r2SCAN+rVV10 predicts that Ni4Cu4Bi3Sb [Fm-3m] has a total moment μ$_{tot}$ of 0.00 μB per formula unit. TM gives tetragonal Mn$_{2}$FeB$_{2}$ [P4/mbm] a total moment μ$_{tot}$ of 4.98 μB per formula unit. r²SCAN gives cubic NiPdPtGa [F$\bar{4}$3m] a total moment μ$_{tot}$ of 0.00 μB per formula unit. r²SCAN gives tetragonal KY$_{2}$Ti$_{2}$O$_{5}$S$_{2}$ [P4/mmm] (remark: the magnetic order is undecided) a total moment μ$_{tot}$ of 1.00 μB per formula unit. r²SCAN gives rhombohedral Ba$_{3}$Ta$_{2}$O$_{8}$ [R$\bar{3}$m] a total moment μ$_{tot}$ of 0.00 μB per formula unit. HSE06 gives hexagonal SnSi [P6$_{3}$mc] a total moment μ$_{tot}$ of 0.00 μB per formula unit. PBE+U gives rhombohedral Cs$_{4}$Ni$_{3}$ZnF$_{12}$ [R$\bar{3}$m] (remark: another spin order may be lower) a total moment μ$_{tot}$ of 6.0 μB per formula unit. r2SCAN+rVV10 gives cubic Tl$_{2}$ZnFe(CN)$_{6}$ [Fm$\bar{3}$m] a total moment μ$_{tot}$ of 0.00 μB per formula unit. BEEF-vdW gives VCl3 [R-3] a total moment μ$_{tot}$ of 2.0 μB per formula unit. r2SCAN+rVV10 predicts that hexagonal InGaO3 [P63/mmc] has a total moment μ$_{tot}$ of 0.00 μB per formula unit. r2SCAN+rVV10 gives trigonal Ti$_{2}$Ru [P$\bar{3}$m1] (remark: another spin order may be lower) a total moment μ$_{tot}$ of 1.26 μB per formula unit. SOGGA predicts that tetragonal Mn$_{3}$CoIn$_{4}$ [P4/mmm] (remark: another spin order may be lower) has a total moment μ$_{tot}$ of 8.23 μB per formula unit. r²SCAN predicts that orthorhombic AlOF [Pnma] has a total moment μ$_{tot}$ of 0.00 μB per formula unit. HSE06 predicts that hexagonal Sc$_{2}$Mn$_{2}$N$_{3}$Cl$_{3}$ [P$\bar{6}$m2] (remark: another spin order may be lower) has a total moment μ$_{tot}$ of 7.22 μB per formula unit. r²SCAN predicts that cubic Mn$_{3}$GaC [Pm$\bar{3}$m] (remark: other calculations of this phase find no net moment) has a total moment μ$_{tot}$ of 9.69 μB per formula unit. r2SCAN+rVV10 predicts that tetragonal CaMgSn$_{2}$As$_{4}$ [I$\bar{4}$] has a total moment μ$_{tot}$ of 0.00 μB per formula unit.